Ba₄In₂P [I4/mmm] was studied in r2SCAN, where its logarithmic volume derivative of the magnetic moment equals 3.26 and its inverse volume compressibility equals 24.0 GPa.
Within r2SCAN, V₃Cr₂Mn [P4/mmm] is found to have a logarithmic volume derivative of the magnetic moment of 3.56 and an inverse volume compressibility of 116 GPa.
Sr3Ti2O6 [Immm] was studied in r2SCAN+U, where its logarithmic volume derivative of the magnetic moment equals 0.34 and its inverse volume compressibility equals 123 GPa.
Within r2SCAN, SrLa₅ [P4/mmm] is found to have a logarithmic volume derivative of the magnetic moment of 1.39 and an inverse volume compressibility of 19.9 GPa.
NiNb₃Se₆ [P6₃22] was studied in r2SCAN, where its logarithmic volume derivative of the magnetic moment equals 0.51 and its inverse volume compressibility equals 73.1 GPa.
La₃Fe₂ [C2/m] was studied in r2SCAN, where its logarithmic volume derivative of the magnetic moment equals 0.69 and its inverse volume compressibility equals 29.8 GPa.
VPt₁₂Al₃ [P4/mmm] was studied in r2SCAN, where its logarithmic volume derivative of the magnetic moment equals 2.22 and its inverse volume compressibility equals 250 GPa.
Within r2SCAN, TbCoGa [Pnma] (remark: 4f moments left out) is found to have a logarithmic volume derivative of the magnetic moment of 4.36 and an inverse volume compressibility of 80.2 GPa.
Within r2SCAN, SrMnTa₂N₄ [Cmcm] is found to have a logarithmic volume derivative of the magnetic moment of 1.52 and an inverse volume compressibility of 203 GPa.
Within r2SCAN, WMo₂MnB₄ [Amm2] is found to have a logarithmic volume derivative of the magnetic moment of 1.85 and an inverse volume compressibility of 291 GPa.
CaYMg [P4/nmm] was studied in r2SCAN, where its logarithmic volume derivative of the magnetic moment equals 2.60 and its inverse volume compressibility equals 27.6 GPa.
Within r2SCAN, Ti₃Fe₂Ga [P4/mmm] is found to have a logarithmic volume derivative of the magnetic moment of 2.82 and an inverse volume compressibility of 129 GPa.
Within r2SCAN, Hf₅Fe₄Ru [P4/mmm] is found to have a logarithmic volume derivative of the magnetic moment of 4.17 and an inverse volume compressibility of 165 GPa.
Er2CoGe2 [C2/m] was studied in r2SCAN (remark: 4f moments left out), where its logarithmic volume derivative of the magnetic moment equals 6.83 and its inverse volume compressibility equals 96.4 GPa.
FeRhO₄ [P2₁/c] was studied in r2SCAN+U, where its logarithmic volume derivative of the magnetic moment equals 0.88 and its inverse volume compressibility equals 188 GPa.
Ba₂SrFeO₆ [Fm3̄m] was studied in r2SCAN+U, where its logarithmic volume derivative of the magnetic moment equals 0.26 and its inverse volume compressibility equals 110 GPa.
Within r2SCAN, Sr₅Mg [C2/m] is found to have a logarithmic volume derivative of the magnetic moment of -0.13 and an inverse volume compressibility of 13.4 GPa.
Within r2SCAN+U, BaNiCo3O8 [R-3m] is found to have a logarithmic volume derivative of the magnetic moment of 2.48 and an inverse volume compressibility of 73.6 GPa.
Within r2SCAN, LaMnRhP₂ [I4̄m2] is found to have a logarithmic volume derivative of the magnetic moment of 0.53 and an inverse volume compressibility of 96.3 GPa.
CoGa₂TeO₈ [Cmmm] was studied in r2SCAN+U, where its logarithmic volume derivative of the magnetic moment equals 1.36 and its inverse volume compressibility equals 196 GPa.
FeAl₅ [Pmma] was studied in r2SCAN, where its logarithmic volume derivative of the magnetic moment equals 5.30 and its inverse volume compressibility equals 77.7 GPa.
Zr2NiSi [Amm2] was studied in r2SCAN, where its logarithmic volume derivative of the magnetic moment equals 2.99 and its inverse volume compressibility equals 142 GPa.
CaMnRhAs₂ [I4̄m2] was studied in r2SCAN, where its logarithmic volume derivative of the magnetic moment equals 0.35 and its inverse volume compressibility equals 66.6 GPa.
Within r2SCAN, C15 GdNi₂ is found to have a logarithmic volume derivative of the magnetic moment of 0.37 and an inverse volume compressibility of 124 GPa.